Q: What does r2SCAN give for Ru2NbAl in Fm-3m?
A: The B_0 is 248 GPa.

Task: estimate the PET-OMat-S (machine-learned potential) result for CaMgLi in I4mm, no. 107.
Answer: B_0 20 GPa

Task: estimate the r2SCAN result for Ni3PdO8 in R-3m, no. 166.
Answer: B_0 116 GPa

Q: What does r²SCAN+rVV10 give for AgMn2InTe4 in I-42m?
A: The B_0 is 43 GPa.

Task: estimate the r²SCAN+rVV10 result for ScZr2Ti3CuTe2 in Amm2.
Answer: B_0 117 GPa

Task: estimate the r2SCAN result for BaNi2Sb2 in C2/m, no. 12.
Answer: B_0 53 GPa

Q: What does r2SCAN give for Ca3Hf2TaN6 in C2/m?
A: The B_0 is 192 GPa.

Task: estimate the r²SCAN+U result for BaMnTeO6 in P312, no. 149.
Answer: B_0 103 GPa

Task: estimate the PBEsol result for Lu in P6_3/mmc, no. 194.
Answer: B_0 51 GPa
Experiment gives it a bulk modulus of 48 GPa (293 K, adiabatic).

Q: What does r²SCAN+U give for KMnH2BP2O9 in P21/c?
A: The B_0 is 53 GPa.

Task: estimate the PBEsol result for Ba2SrCa7Cd2 in I4mm, no. 107.
Answer: B_0 18 GPa

Q: What does r2SCAN give for Ta5Ru in P4/mmm?
A: The B_0 is 225 GPa.